{"compound": "β′-TaRu", "method": "PBEsol+DMFT", "γ [mJ/(mol K²)]": 4.982}